First-principles data

Pb₄(BO₃)₂(SO₄) (No. 14)
functional: r2SCAN meta-GGA
Vzz(S): -0.98 ×10²¹ V/m²
η of the EFG at S: 0.87
modulus of the sulfur nuclear quadrupole coupling e²Qq/h: 1.64 MHz
highest-frequency S NQR line: 0.920 MHz

TbMnSi (No. 129)
functional: r2SCAN meta-GGA
Vzz(Mn): 0.13 ×10²¹ V/m²
η of the EFG at Mn: 0.00
modulus of the manganese nuclear quadrupole coupling e²Qq/h: 1.04 MHz
highest-frequency Mn NQR line: 0.311 MHz
Vzz(Si): 0.56 ×10²¹ V/m²
η of the EFG at Si: 0.00

KSrUCl₆ (No. 163)
functional: r²SCAN+U
Vzz(K): 0.37 ×10²¹ V/m²
η of the EFG at K: 0.00
modulus of the potassium nuclear quadrupole coupling e²Qq/h: 0.539 MHz
highest-frequency K NQR line: 0.269 MHz
Vzz(Sr): 2.21 ×10²¹ V/m²
η of the EFG at Sr: 0.00

Na3Ca2PaO6 (C2/m)
functional: r2SCAN meta-GGA
Vzz(Ca): 2.36 ×10²¹ V/m²
η of the EFG at Ca: 0.07
modulus of the calcium nuclear quadrupole coupling e²Qq/h: 2.33 MHz
highest-frequency Ca NQR line: 0.499 MHz
Vzz(Pa): 29.8 ×10²¹ V/m²
η of the EFG at Pa: 0.11

Sc₂Co₅NiB₂ (No. 127)
functional: r2SCAN meta-GGA
Vzz(Sc): -2.92 ×10²¹ V/m²
η of the EFG at Sc: 0.89
modulus of the scandium nuclear quadrupole coupling e²Qq/h: 15.5 MHz
highest-frequency Sc NQR line: 3.04 MHz
Vzz(Ni): -3.31 ×10²¹ V/m²
η of the EFG at Ni: 0.00

CsGaHP3O10 (P2/c)
functional: r2SCAN meta-GGA
Vzz(Cs): -10.2 ×10²¹ V/m²
η of the EFG at Cs: 0.55
modulus of the cesium nuclear quadrupole coupling e²Qq/h: 0.849 MHz
highest-frequency Cs NQR line: 0.176 MHz
Vzz(Ga): 1.93 ×10²¹ V/m²
η of the EFG at Ga: 0.56

K₂IrBr₄Cl₂ (No. 12)
functional: r²SCAN+rVV10
Vzz(K): -0.26 ×10²¹ V/m²
η of the EFG at K: 0.86
modulus of the potassium nuclear quadrupole coupling e²Qq/h: 0.372 MHz
highest-frequency K NQR line: 0.208 MHz
Vzz(Cl): 20.1 ×10²¹ V/m²
η of the EFG at Cl: 0.33

SrMgAsBr (No. 166)
functional: r²SCAN+rVV10
Vzz(Sr): 0.55 ×10²¹ V/m²
η of the EFG at Sr: 0.00
modulus of the strontium nuclear quadrupole coupling e²Qq/h: 4.07 MHz
highest-frequency Sr NQR line: 0.678 MHz
Vzz(Mg): 0.065 ×10²¹ V/m²
η of the EFG at Mg: 0.00

Y₂W₂Si₂C (No. 12)
functional: r2SCAN meta-GGA
Vzz(Y): 2.22 ×10²¹ V/m²
η of the EFG at Y: 0.12
Vzz(W): -27.7 ×10²¹ V/m²
η of the EFG at W: 0.32
Vzz(Si): 2.50 ×10²¹ V/m²
η of the EFG at Si: 0.66

Sr₂GdSbO₆ (No. 14)
functional: r2SCAN meta-GGA
Vzz(Sr): -4.80 ×10²¹ V/m²
η of the EFG at Sr: 0.31
modulus of the strontium nuclear quadrupole coupling e²Qq/h: 35.4 MHz
highest-frequency Sr NQR line: 5.86 MHz
Vzz(Gd): 2.68 ×10²¹ V/m²
η of the EFG at Gd: 0.11

Fe₂PtCu (No. 65)
functional: r2SCAN meta-GGA
Vzz(Fe): 4.80 ×10²¹ V/m²
η of the EFG at Fe: 0.23
Vzz(Cu): -1.58 ×10²¹ V/m²
η of the EFG at Cu: 0.23
modulus of the copper nuclear quadrupole coupling e²Qq/h: 8.43 MHz
highest-frequency Cu NQR line: 4.25 MHz

AgCoF₄ (No. 2)
functional: r²SCAN+U
Vzz(Ag): -6.26 ×10²¹ V/m²
η of the EFG at Ag: 0.65
Vzz(Co): 9.90 ×10²¹ V/m²
η of the EFG at Co: 0.49
modulus of the cobalt nuclear quadrupole coupling e²Qq/h: 101 MHz
highest-frequency Co NQR line: 21.0 MHz